DFT results

crystal  space group  method  remark  me* [m0]
CoRhH6  R-3  r²SCAN  doubtful  0.76
orthorhombic Cs2Li4AsSb  #25  HSEsol+SOC  -  0.25